Q: What does a search for hops corrected in HSE06 (with a learned potential, which alone relaxed some or all structures) give for MgZn4O5 (space group Cmc21) (ion: Cu, by: interstitial, directions: 1)?
A: The HSE06-calculated migration energy E_m of Cu_i along the easiest route is 0.361 eV.

Task: estimate the HSE06 (on a learned potential's structures, which DFT didn't relax again where its forces were small, with any size correction from that potential's own relaxations, and in HSE06's lattice) result for La5Al3Ti3O18 (space group P-1) (ion: Cu, by: interstitial, directions: 1).
Answer: HSE06-calculated migration energy E_m of Cu_i along the easiest route 5.26 eV